When orthorhombic Pd₆PH₂ (P222₁, No. 17) is calculated with r²SCAN, the cell volume V is 222.7 Å³ and the number of formula units Z is 2. We ran PET-OMat-S (machine-learned potential) on rhombohedral RuRh (R3̄m, No. 166) and found that its cell volume V (hexagonal axes) is 83.44 Å³, its number of formula units Z is 3 and its volume per atom is 13.91 Å³. When monoclinic Sr₂TaVO₆ (C2/m, No. 12) is calculated with r²SCAN+U, the cell volume V (40 atoms) is 498.4 Å³. We ran HISS on orthorhombic ScPt₂Zn (Fmmm, No. 69) and found that its cell volume V (16 atoms) is 249.1 Å³. We ran r²SCAN+U on tetragonal YCrO₄ (yttrium chromate(V)) (I4₁22, No. 98) and found that its cell volume V (24 atoms) is 316.1 Å³. We ran AM05 on LiNa2CuS2 (P-6m2) and found that its cell volume V is 106.8 Å³, its number of atoms in the cell is 6 and its volume per atom is 17.80 Å³. We ran HSE06 on monoclinic Ca₄NiPt₃Ga₂ (Cm, No. 8) and found that its cell volume V is 419.4 Å³ and its number of formula units Z is 2. We ran SevenNet-l3i5 (machine-learned potential) on MgCdPb2P4 (I-4) and found that its cell volume V (16 atoms) is 448.4 Å³. When C40 NbSi2 (P6422) is calculated with PBE, the cell volume V (Z = 3) is 132.7 Å³. When Li2PbTeO6 (R3) is calculated with r²SCAN+rVV10, the cell volume V (hexagonal axes) is 323.7 Å³ and the number of atoms in the cell is 30. When orthorhombic CuBS₂ (Pna2₁, No. 33) is calculated with r²SCAN, the cell volume V is 225.8 Å³ and the number of atoms in the cell is 16. When cubic KBaHfNbO₆ (F4̄3m, No. 216) is calculated with r²SCAN, the cell volume V (Z = 4) is 545.6 Å³. We ran r²SCAN on monoclinic Ba₂LaCoO (C2/m, No. 12) and found that its cell volume V is 674.6 Å³, its number of atoms in the cell is 20 and its volume per atom is 33.73 Å³. We ran r²SCAN on Ti₂GaC MAX phase and found that its cell volume V is 109.1 Å³ and its number of formula units Z is 2. We ran PBEsol on Bi2TiO5 (Cmc21) and found that its cell volume V (32 atoms) is 482.7 Å³. We ran r²SCAN on B2 RhY and found that its cell volume V is 39.86 Å³ and its number of formula units Z is 1.